First-principles data

NiRhZn intermetallic (P-3m1, No. 164) by r2SCAN → minimum Rh–Zn interatomic distance 2.51 Å, shortest Ni–Ni distance 2.53 Å, minimum Ni–Zn interatomic distance 2.53 Å
TiNbO4 (P21/c) by r2SCAN+U → theoretical lowest direct bandgap 0.41 eV
RbGeIO6 (P312, No. 149), at 600 K by r2SCAN → κ_lat 2.8 W/mK, lattice thermal conductivity without isotope scattering 2.9 W/mK, lattice thermal conductivity of a polycrystal with 100 nm grains 2.5 W/mK, lattice contribution to the thermal diffusivity 1.2 mm²/s, constant-volume heat capacity 2.41 MJ/(m³ K), heat-capacity-weighted anharmonic linewidth (% of frequency) 2.9
V2CrAl intermetallic (P4/mmm, No. 123) by r2SCAN → stiffness matrix element C11 223 GPa, stiffness matrix element C12 77.4 GPa, stiffness matrix element C13 71.4 GPa, stiffness matrix element C33 197 GPa, stiffness matrix element C44 106 GPa, stiffness matrix element C66 108 GPa
CoRh7 intermetallic (Fm-3m, No. 225) by r2SCAN → d(log moment)/d(log volume) 1.24, B 266 GPa
TiPdAu intermetallic (I4mm, No. 107), -0.5% biaxial strain in the (110) plane by r2SCAN → theoretical energy gap 0.00 eV
R32 Ni3Se2(10-11) on P4/nmm AgLaOS(001), fit 4 by r2SCAN+rVV10 with HSE06 band edges (remark: this method failed a lab check: a barrier's change between two metals on one substrate) → electron barrier height 1.97 eV, hole barrier height 0.424 eV
hexagonal Na3Sb (P63/mmc) by PET-OMAD-S (machine-learned potential) (remark: without LO-TO splitting) → highest optical phonon frequency at Γ 196 1/cm
chalcopyrite-type ZnSnP2 by HSE06+SOC → a-axis Seebeck coefficient αa (undoped, T = 900 K) -364 μV/K, thermopower S (undoped, c direction, 900 K) -324 μV/K
copper indium oxide Cu2In2O5 (Pna2_1, No. 33), neutral missing In atom, site 4a at 0.21 0.29 0.39, In-rich by r2SCAN → net magnetic moment change Δμ 1 μB
sodium silver mercury chloride Na2Ag2HgCl6 (C2/m, No. 12) by r2SCAN → r2SCAN gap without SOC 1.99 eV
strontium iridium phosphide SrIr2P2 (P3_221, No. 154) by HSE06+SOC → Seebeck coefficient α at 300 K without doping -126 μV/K, Seebeck coefficient α at 600 K without doping -76 μV/K, Seebeck coefficient α at 900 K without doping -67 μV/K
tetragonal perovskite KMnF3 (I4/mcm, No. 140), -1.5% uniaxial strain along [001] by PET-OMat-S+D3(BJ) (machine-learned potential) (remark: not the ground state) → strain energy per atom 1.013 meV atom⁻¹, applied uniaxial stress (σ > 0 for tension) -1.472 GPa
CrB-type ScSi (Cmcm, No. 63) by r2SCAN → cell volume per atom 18.1 Å3/atom
C20H16Cd2N10O16 (P-1, No. 2) by r2SCAN+rVV10 → cadmium electric field gradient (Vzz) -6.60 ×10²¹ V/m², asymmetry parameter of the electric field gradient at Cd 0.66
copper niobium oxide Cu3Nb2O8 (P-1, No. 2) by r2SCAN+U → B0 121 GPa
Hf4FeCu (P4/mmm) by r2SCAN → B0 124 GPa
ordered CsI0.2Br0.8 (I4/mmm, No. 139) by r2SCAN+rVV10 → in-plane (ab) hole effective mass 1.1 m0
radium strontium fluoride RaSr2F6 (I4/mmm, No. 139), neutral H interstitial, 36-atom cell by HSE06 → theoretical maximum bandgap in the neighbourhood of the Fermi energy 5.512 eV, theoretical electronic gap between occupied and empty levels 5.512 eV, net spin magnetization integrated over the cell 1 μB, largest local spin magnetic moment μ_spin 0.856 μB
luzonite (Cu3AsS4), missing As atom by r2SCAN with HSE06 band edges (remark: further charges may be stable) → trap level Et − Ev (+1/-1) 0.55 eV, trap depth Ec − Et (+1/-1) 0.18 eV
Y2CrNiSi2C (Cm, No. 8) by r2SCAN → minimum Cr–C interatomic distance 1.78 Å, minimum Ni–C interatomic distance 1.89 Å, minimum Ni–Si interatomic distance 2.33 Å, minimum Cr–Si interatomic distance 2.39 Å, minimum Y–C interatomic distance 2.56 Å
amorphous Hf0.55Ta0.45O2.225 by r2SCAN+rVV10 (remark: a learned potential made the glass) → high-frequency dielectric constant 4.32, relative permittivity εr (static) 19.7
Na3BaCa2P2Sb (Amm2, No. 38) by r2SCAN → reciprocal of the direction-averaged inverse hole effective mass 0.451 m0, highest Γ-point phonon frequency of the simulation cell 243.2 1/cm, enthalpy of mixing ΔH_mix from the P-62m end members Na3Ba3P2Sb and Na3Ca3P2Sb 12.14 meV atom⁻¹
Tl2ZrTeO6 (R3, No. 146) by r2SCAN → cell volume per atom 18.4 Å3/atom
La3Cd2Sb3O14 (R-3m, No. 166) by r2SCAN → avg. Bader charge (La) 2.20 e, avg. Bader charge (Cd) 1.35 e, avg. Bader charge (Sb) 3.07 e, avg. Bader charge (O) -1.32 e
lanthanum nickel indium boride La4Ni2InB6 (R-3m, No. 166) by r2SCAN → cell volume per atom 15.9 Å3/atom
Fr2AsOCl4F (I4mm, No. 107), -2.4% uniaxial strain along [001], other dimensions held by PBEsol → theoretical energy gap 1.80 eV
ScIr5 intermetallic (Cmmm, No. 65) by r2SCAN → shear elastic modulus 169 GPa, Young modulus 424 GPa, Poisson's ratio 0.26, mass density 18.8 g/cm³, B 292 GPa, universal anisotropy index A^U 0.20
ScI3 (R-3), Se on I's site by r2SCAN+rVV10 with HSE06 band edges → emission bandwidth at 300 K for electron capture by a center of charge 0 0.40 eV
TaFeCoSn intermetallic (F-43m, No. 216) by r2SCAN → real dielectric function ε1(633 nm) 26, optical dielectric constant (imaginary part, 633 nm) 31
substitutional Zr on the Mo site at the MoSi2(001)/Si(110) interface, 1.59×10¹⁴ per cm² by r2SCAN (remark: the contact is strongly strained; an idealized interface; this method failed its lab check) → segregation energy from bulk MoSi2 -1.64 eV
BiIn2SbTe6 (Cm, No. 8) by vdW-DF3-opt1 → density of states within about 0.2 eV of the Fermi energy 0.139 states/eV per atom